Calculated properties

## hexagonal MgZr3 intermetallic (space group #194)
PET-OMAD-S (machine-learned potential) results
unit cell volume (Z = 2): 173.5 Å³
volume per atom: 21.69 Å³